Computed values

compound	symmetry	system	functional	result
Fr3CsPt2H4	Amm2	biaxial ε∥ = -1.5%, (100) plane	HISS	lowest optical-branch frequency at the BZ center (negative for an imaginary mode) 21.47 1/cm
C6H10EuN3O11P2	C2/c	-	r²SCAN+rVV10	zz component of the P electric-field-gradient tensor in its principal axis system 3.90 ×10²¹ V/m²; asymmetry parameter of the electric field gradient at P 0.24